PET-OMat-S (machine-learned potential) predicts that cubic Ni-In compound Ni₃In (Pm3̄m, cubic) (+5.4% shear, axes [110] and [001]) has an energy difference ΔE with respect to the unstrained lattice of 10.80 meV/atom and a shear stress component of 4.847 GPa.
r2SCAN with HSE06 band edges predicts that the Hᵢ defect in orthorhombic CdLi₂SiS₄ (Pmn2₁, orthorhombic) has a trap level Et − Ev (+/-) of 2.55 eV and a trap depth Ec − Et (+/-) of 1.32 eV.
r2SCAN predicts that monoclinic palladium bismuth antimonide Pd₃Bi₂Sb₂ (C2/m, monoclinic) has a ρλ along the worst axis of 20.0 ×10⁻¹⁶ Ω m².
r2SCAN gives tetragonal terbium osmium aluminum silicide Tb₂OsAl₄Si₂ (I4/mmm, tetragonal) a mean atomic volume of 19 Å3/atom.
HSE06+SOC predicts that Cu2CdGeSeS3 (Cm) has a 900 K conductivity-to-relaxation-time ratio (undoped) of 0.0011 ×10¹⁸ per Ω m s.
r2SCAN+rVV10 gives monoclinic C₁₄H₁₄Cl₂N₂O₄Zn (C2/c, monoclinic) a Vzz(N) of -5.04 ×10²¹ V/m², a N quadrupolar asymmetry parameter ηQ of 0.51, a magnitude of e²qQ/h at the N site of 2.49 MHz, a highest N NQR frequency of 2.19 MHz, a Vzz(Zn) of -1.92 ×10²¹ V/m² and a Zn quadrupolar asymmetry parameter ηQ of 0.37.
r2SCAN+rVV10 gives Bi(011̄2)/PbS(100) a shortest interatomic distance across the interface of 3.41 Å and a dipole potential step across the interface of 0.10 eV.
r2SCAN+SOC predicts that tetragonal TaRb₂OCl₅ (I4mm, tetragonal) has a r2SCAN-calculated gap including spin-orbit effects of 2.94 eV.